r2SCAN gives Y2AlSi3 [Fmmm] a density of states at the Fermi level of 0.52 per eV per atom.
r2SCAN+SOC predicts that TaMnRu2 [P4/mmm] has a magnetic anisotropy energy density of -2.52 MJ/m³, a magnetocrystalline anisotropy (MCA) of -0.92 meV per magnetic atom and a spin-only saturation magnetization μ₀M_s of 0.79 T.
r2SCAN gives orthorhombic Ca4MgS5 [Immm, no. 71] a slope of Eg versus pressure of -36.2 meV/GPa, a computed dE_g/d ln V of 2.32 eV, a computed direct-gap volume deformation potential aV of 1.91 eV and a bulk modulus B of 64.0 GPa.
r2SCAN+rVV10 predicts that monoclinic Y2Ag3GeTe6 [C2/m, no. 12] has a formation energy per atom of -0.66 eV per atom.
r2SCAN gives Zr2Ga3 [Fdd2] a phonon contribution to the Helmholtz free energy (T = 50 K) of 30 meV atom⁻¹, a phonon contribution to the Helmholtz free energy (T = 100 K) of 26 meV atom⁻¹, a phonon contribution to the Helmholtz free energy (T = 200 K) of 8 meV atom⁻¹, a phonon contribution to the Helmholtz free energy (T = 298 K) of -21 meV atom⁻¹, a phonon contribution to the Helmholtz free energy (T = 600 K) of -154 meV atom⁻¹ and a phonon contribution to the Helmholtz free energy (T = 1000 K) of -390 meV atom⁻¹.
r2SCAN predicts that CdInPS [R3m] has an incompressibility of 64 GPa.
PBE0 gives Ge4SSe2Te [R3m] a computed lowest direct bandgap of 1.507 eV.
HSE06 gives hexagonal YAl2 (yttrium dialuminide) [P6/mmm, no. 191] ((0001) plane strained biaxially by +2%) an electronic density of states near the Fermi level (within about 0.2 eV) of 0.337 states/eV per atom, an average Fermi velocity of 6.945 10⁵ m/s and an average in-plane stress (σxx + σyy)/2 (tensile > 0) of 3.695 GPa.
r2SCAN predicts that Ba8Pd5Au [I-4] has an incompressibility of 26 GPa.
r2SCAN+rVV10 predicts that monoclinic Rb3UNp2S6 [C2/m, no. 12] has an effective density of states in the valence band at room temperature of 3.3e+20 cm^-3, a spacing between the uppermost valence band and the next one of like spin of 0.01 eV and an absolute energy difference between the majority- and minority-spin VBMs of 2.68 eV.
MACE-MPA-0 (machine-learned potential) gives tetragonal TaRuNiCu [I-4m2, no. 119] (remark: without LO-TO splitting) a highest optical phonon frequency at Γ of 216 cm-1.
r2SCAN gives orthorhombic La5Co2Ag2 [Cmce, no. 64] a ρλ along the worst axis of 29.0 ×10⁻¹⁶ Ω m².
r2SCAN+rVV10 gives tetragonal Rb2Li8Ca7B54F8 [P4mm, no. 99] a magnetization M of 0.00 Bohr magnetons per atom.
r2SCAN predicts that trigonal CaMgAg2Al2 [P-3m1, no. 164] has an average Bader volume of Ca of 15.4 Å³, an average Bader volume of Mg of 6.2 Å³, an average Bader volume of Ag of 33.1 Å³ and an average Bader volume of Al of 18.9 Å³.
HISS gives tetragonal ZrTiAs [I4/mmm, no. 139] an electronic density of states near the Fermi level (within about 0.2 eV) of 0.395 states/eV per atom.
r2SCAN+U predicts that monoclinic Ba2VO(PO4)2 [C2/c, no. 15] has a stiffness matrix element C11 of 126 GPa, a stiffness matrix element C12 of 35.7 GPa, a stiffness matrix element C13 of 35.6 GPa, a stiffness matrix element C22 of 91.4 GPa, a stiffness matrix element C23 of 35.7 GPa and a stiffness matrix element C33 of 98.4 GPa.
SG4 predicts that cubic HfCuRhIn [F-43m, no. 216] has a formation energy per atom of -0.46 eV per atom.
GW (G0W0 from r2SCAN) predicts that cubic WN2 (tungsten dinitride) [Fd-3m, no. 227] has a computed minimum direct band gap of 1.45 eV, a QP weight at the VBM of 0.70, a QP weight at the CBM of 0.74, a computed Eg (with SOC) of 1.40 eV and a computed Eg^dir (with SOC) of 1.40 eV.
r2SCAN gives monoclinic Mg2Cu4Au3 [C2/m, no. 12] an unscreened plasma frequency of 7.11 eV, a root-mean-square Fermi velocity of 10.2 ×10⁵ m/s, a figure of merit ρ0λ of 10.3 ×10⁻¹⁶ Ω m², a minimum plasma frequency of 6.28 eV, a maximum Drude plasma frequency of 7.97 eV and a resistivity × MFP along the best axis of 8.28 ×10⁻¹⁶ Ω m².
HSE06 gives a substitutional cerium impurity at the silicon site (CeSi) in amorphous Si42.86N57.14 (site average) (remark: this method failed its lab check in oxides; a learned potential made the glass) a transition level ε(-1/0) measured from the VBM of 1.99 eV and a transition level ε(-1/0) measured down from the CBM of 2.22 eV.
r2SCAN+rVV10 predicts that InP(110) on a Sr3SiO(100) substrate has a separation work of 1.31 J/m^2 and a shortest film–substrate distance of 2.52 Å.
r2SCAN with HSE06 band edges predicts that a substitutional nitrogen impurity at the oxygen site (NO) in monoclinic SrMgB2O5 [P21/c, no. 14] (4e (0.28, 0.08, 0.55), under optimal growth conditions for forming this defect) has a formation energy at the VBM for charge state +1 of 1.78 eV, a formation energy at the VBM for charge state 0 of 2.54 eV and a formation energy at the VBM for charge state -1 of 5.05 eV.
r2SCAN+U gives monoclinic NiTcO2 [C2/m, no. 12] a computed E_gap of 0.00 eV.
r2SCAN predicts that monoclinic V5Mo7 [C2/m, no. 12] has a stiffness matrix element C46 of 0.5 GPa.
HSE06 predicts that orthorhombic In3AlSb3As [Pmm2, no. 25] (remark: without LO-TO splitting) has a highest optical phonon frequency at Γ of 318 cm-1.
r2SCAN predicts that the rock-salt vanadium mononitride (210) surface [Fm-3m, no. 225] (top layer VN, then VN) has a local moment on the vanadium atoms nearest the surface of 0.69 μ_B.
r2SCAN gives tetragonal WMo4Si3 [I4/mcm, no. 140] a magnetization M of 0.00 Bohr magnetons per atom.
r2SCAN gives a neutral germanium vacancy (VGe) in orthorhombic WGe2 (tungsten digermanide) [Pnma, no. 62] (Ge-rich chemical potential, lattice site 4c, frac. coords. [0.13, 0.25, 0.46]) a defect formation energy without geometry optimisation of 2.88 eV.
r2SCAN predicts that tetragonal Ga3PSb2 [I-4m2, no. 119] (at a pressure of 1.5 GPa) has a lowest q = 0 optical phonon frequency ν_opt (minus sign if imaginary) of 67.61 cm-1, an average κL at room temperature of 21.18 W/m·K, a lattice thermal conductivity perpendicular to the c axis at room temperature of 23.04 W/m·K and a κl,avg (300 K, no isotope scattering) of 21.72 W/m·K.
r2SCAN+rVV10 predicts that Y4NBr3Cl2 [C2/m] has a density of states at the Fermi level of 0.068 per eV per atom.
r2SCAN gives rhombohedral Cu3Cr8SnS16 [R3m, no. 160] a r.m.s. amplitude of thermal vibration of Cu along the c-axis at T = 298 K of 0.096 Å, a u_rms,⊥c(Cu, 298 K) of 0.096 Å, a r.m.s. amplitude of thermal vibration of Cr along the c-axis at T = 298 K of 0.077 Å, a u_rms,⊥c(Cr, 298 K) of 0.076 Å, a r.m.s. amplitude of thermal vibration of Sn along the c-axis at T = 298 K of 0.079 Å and a u_rms,⊥c(Sn, 298 K) of 0.079 Å.
MVS gives orthorhombic SrCuSe2 [Cmcm, no. 63] an electronic density of states near the Fermi level (within about 0.2 eV) of 0.137 states/eV per atom.